Computed values

formula & symmetry & theory & result \\
\hline
Mn$_2$FePt$_4$Ga & I4/mmm & r2SCAN & cell volume 232.0 Å³; number of atoms in the cell 16 \\
CrPSe$_3$ & Cmc2$_1$ & r2SCAN & cell volume (40 atoms) 926.8 Å³; volume per atom 23.17 Å³ \\
Ir3Ga & Fm-3m & BEEF-vdW & cell volume 240.6 Å³; number of formula units Z 4 \\
C15 LuFe2 & Fd-3m & r2SCAN & cell volume (Z = 8) 376.8 Å³ \\
Co4Ni5 & I4/mmm & HSE06 & cell volume 207.8 Å³; number of formula units Z 2; volume per atom 11.55 Å³ \\
Hf$_2$Co$_3$Si$_4$ & Pbcn & r2SCAN & cell volume 468.0 Å³; number of atoms in the cell 36 \\
C$_5$H$_3$NI$_2$ & Fmm2 & r2SCAN+rVV10 & cell volume 695.6 Å³; number of formula units Z 4 \\
type-a potassium trifluorocuprate(II) & - & HSE06 & cell volume 276.8 Å³; number of atoms in the cell 20 \\
L21 Co$_2$MnSn & - & r2SCAN & cell volume (Z = 4) 210.7 Å³ \\
copper(I) orthovanadate & I-42m & r2SCANh & cell volume (Z = 2) 184.3 Å³; volume per atom 11.52 Å³ \\
Sr$_2$HfSnO$_6$ & I4/m & SevenNet-0 (machine-learned potential) & cell volume 276.8 Å³; number of atoms in the cell 20; volume per atom 13.84 Å³ \\
TiRu7O16 & Immm & r2SCAN & cell volume (48 atoms) 505.4 Å³ \\
Fe$_2$PdSn & P3m1 & r2SCAN & cell volume (Z = 6) 382.1 Å³; volume per atom 15.92 Å³ \\
ScAgSnS$_4$ & Imma & r2SCAN & cell volume 623.3 Å³; number of atoms in the cell 28 \\
Cs$_2$NiI$_4$ & Cmcm & r2SCAN+rVV10 & cell volume (28 atoms) 1179 Å³ \\
CuLa$_2$N$_2$ & I4/mmm & PBEsol & cell volume 168.7 Å³; number of atoms in the cell 10 \\